Calculated properties

With derived from HSE06, and from the study of self-trapping (r2SCAN, with the carrier's self-interaction removed), with any spin-orbit correction, we obtain for Cs2S3 [Cmc21] a theoretical energy gap, corrected for any spin-orbit coupling, minus the depth of the self-trapped electron state below the CBM of 0.71 eV.